Simulation summary

Calculations on GaCu<sub>3</sub>S<sub>4</sub> in I-42m with r²SCAN yield a free path beyond which half of the heat is carried at 300 K by the Boltzmann equation in r2SCAN of 241.8 nm and a share of the heat-carrying phonons' scattering that is by four-phonon collisions at 300 K by the Boltzmann equation in r2SCAN of 19.0 %.
With r²SCAN, we obtain for In<sub>3</sub>AgAs<sub>2</sub>Se<sub>2</sub> in P-4m2 a free path beyond which half of the heat is carried at 300 K by the Boltzmann equation in r2SCAN of 18.2 nm and a share of the heat-carrying phonons' scattering that is by four-phonon collisions at 300 K by the Boltzmann equation in r2SCAN of 31.2 %.
With r²SCAN, we obtain for manganotapiolite (Ta<sub>2</sub>MnO<sub>6</sub>) a free path beyond which half of the heat is carried at 300 K by the Boltzmann equation in r2SCAN of 25.1 nm and a share of the heat-carrying phonons' scattering that is by four-phonon collisions at 300 K by the Boltzmann equation in r2SCAN of 12.0 %.
With r²SCAN+rVV10, we obtain for AuBa<sub>2</sub>P in Cmcm a free path beyond which half of the heat is carried at 300 K by the Boltzmann equation in r2SCAN of 17.2 nm and a share of the heat-carrying phonons' scattering that is by four-phonon collisions at 300 K by the Boltzmann equation in r2SCAN of 14.5 %.